First-principles data

Calculations on Sc2CoRh3Sn2 (Fmmm, orthorhombic) (+1.5% strain applied along the [100] axis) with HSE12s yield a density of states within about 0.2 eV of the Fermi level of 0.370 states/eV per atom.

With HSE06 hybrid DFT, we obtain for V7Fe (I4/mmm, tetragonal) a density of states within about 0.2 eV of the Fermi level of 0.746 states/eV per atom.

With HSE06 hybrid DFT, we obtain for In3AlNSb3 (Amm2) (+1.5% shear strain between [010] and [001]) a density of states within about 0.2 eV of the Fermi level of 0.148 states/eV per atom, an energy relative to the unstrained cell of 0.629 meV/atom and a shear stress of 0.463 GPa.

Calculations on the (11-20) surface plane of Cu2Al3 (P-3m1, trigonal) (t_film = 8.2 Å) with DFT (PBEsol) (remark: doubtful) yield a density of states within about 0.2 eV of the Fermi level of 0.253 states/eV per atom.

With r2SCAN meta-GGA, we obtain for Cr7Ge (Pm-3, cubic) a density of states within about 0.2 eV of the Fermi level of 0.762 states/eV per atom, a shear modulus (Hill average) of 116.9 GPa, a Young's modulus (Hill average) of 304.6 GPa, an elastic constant C11 of 496.6 GPa, an elastic constant C12 of 138.8 GPa and an elastic constant C44 of 87.29 GPa.

With HSE06 hybrid DFT, we obtain for HfCoNiGa (F-43m) a density of states within about 0.2 eV of the Fermi level of 0.114 states/eV per atom, a spin polarisation near the Fermi level of 100 % and a largest spin moment on one atom of 1.691 μB.

With r2SCAN meta-GGA, we obtain for Ta2HfW5 (Pmm2, orthorhombic) a density of states within about 0.2 eV of the Fermi level of 0.864 states/eV per atom.

With HSE12s, we obtain for fcc Ag (-1% strain applied along the [110] axis) a density of states within about 0.2 eV of the Fermi level of 0.233 states/eV per atom and a mean Fermi velocity of 16.20 10⁵ m/s.

With DFT (PBEsol), we obtain for Ni4AlGe3 (Im-3m) a density of states within about 0.2 eV of the Fermi level of 0.420 states/eV per atom.

With r2SCAN meta-GGA, we obtain for HfMnAuRh (F-43m) (on the lattice of HfMnRuRh) a density of states within about 0.2 eV of the Fermi level of 0.574 states/eV per atom, a mean Fermi velocity of 5.956 10⁵ m/s, a spin polarisation near the Fermi level of -17.50 % and a largest spin moment on one atom of 4.136 μB.

With vdW-DF-cx, we obtain for Ag2CoSiTe4 (I-42m) a density of states within about 0.2 eV of the Fermi level of 0.573 states/eV per atom, a spin polarisation near the Fermi level of -59.23 % and a largest spin moment on one atom of 2.138 μB.

With DFT-LDA, we obtain for the (110) surface plane of CrRh (P4/mmm, tetragonal) (t_film = 9.2 Å) (remark: doubtful) a density of states within about 0.2 eV of the Fermi level of 1.591 states/eV per atom, a spin polarisation near the Fermi level of 16.99 % and a largest spin moment on one atom of 2.780 μB.

With DFT (PBEsol), we obtain for the (110) surface of Ca3CuN2O (P4/mmm) (12.3 Å film) a density of states within about 0.2 eV of the Fermi level of 0.584 states/eV per atom.

With HSE06 hybrid DFT, we obtain for ordered Hf0.5Ti0.5Au (C2/m, monoclinic) (+1.2% strain applied along the [100] axis) a density of states within about 0.2 eV of the Fermi level of 0.315 states/eV per atom, a spin polarisation near the Fermi level of -1.42 % and a largest spin moment on one atom of 1.305 μB.

Calculations on CaLaPt2Si4 (Amm2, orthorhombic) (same cell size and shape as CaLaNi2Si4) with HSE06 hybrid DFT yield a density of states within about 0.2 eV of the Fermi level of 0.282 states/eV per atom.

Calculations on Y2Ni3MnGe4 (P-4m2) (-1.6% biaxial strain in the (001) plane) with r2SCAN meta-GGA yield a density of states within about 0.2 eV of the Fermi level of 0.447 states/eV per atom, a largest spin moment on one atom of 3.658 μB and a mean in-plane stress, positive in tension of -2.744 GPa.

Calculations on FeCoNi5 (Imm2) with DFT (PBEsol) yield a density of states within about 0.2 eV of the Fermi level of 1.222 states/eV per atom, a spin polarisation near the Fermi level of -72.70 % and a largest spin moment on one atom of 2.553 μB.

Calculations on Ta4CuGa (I422, tetragonal) with DFT-LDA yield a density of states within about 0.2 eV of the Fermi level of 0.690 states/eV per atom.

Calculations on TiIrRhCd (I-4m2, tetragonal) (same cell size and shape as TiIrRhIn) with r²SCAN+SOC yield a density of states within about 0.2 eV of the Fermi level of 0.420 states/eV per atom and a mean Fermi velocity of 5.527 10⁵ m/s.

With PBEsol+SOC, we obtain for TiPtAl2 (Fm-3m, cubic) a density of states within about 0.2 eV of the Fermi level of 0.718 states/eV per atom, a largest spin moment on one atom of 1.338 μB and a largest orbital moment on one atom, in size of 0.025 μB.

With HISS, we obtain for TaZrCrMo3 (R3m, rhombohedral) (same cell size and shape as HfZrCrMo3) (remark: doubtful: the average over energy may be far from the value at the Fermi level itself, and can even change the other way) a density of states within about 0.2 eV of the Fermi level of 0.381 states/eV per atom.

With r2SCAN meta-GGA, we obtain for Sb2Ga2NAs3 (P3m1) a density of states within about 0.2 eV of the Fermi level of 0.204 states/eV per atom.

Calculations on PtAg3Cu4 (Pmm2, orthorhombic) ((100) in-plane biaxial strain of +0.5%) with vdW-DF-C09 yield a density of states within about 0.2 eV of the Fermi level of 0.243 states/eV per atom.

Calculations on SrLa2Cu3Ag3 (P-62m, hexagonal) (uniaxially strained by +1.6% along [11-20], zero transverse strain) with TASK yield a density of states within about 0.2 eV of the Fermi level of 0.572 states/eV per atom.

Calculations on YScAg4 (Cmmm, orthorhombic) with HSE12s yield a density of states within about 0.2 eV of the Fermi level of 0.345 states/eV per atom.

Calculations on NaCl-type GaAs with TASK yield a density of states within about 0.2 eV of the Fermi level of 0.496 states/eV per atom and a mean Fermi velocity of 9.134 10⁵ m/s.

With revTPSS, we obtain for HfNb2WC3 (R3m, rhombohedral) a density of states within about 0.2 eV of the Fermi level of 0.407 states/eV per atom.

With r²SCAN+rVV10, we obtain for LaRhP (I41md, tetragonal) (-0.8% strain applied along the [110] axis) a density of states within about 0.2 eV of the Fermi level of 0.511 states/eV per atom, an energy relative to the unstrained cell of 0.443 meV/atom and a uniaxial stress, positive in tension of -0.958 GPa.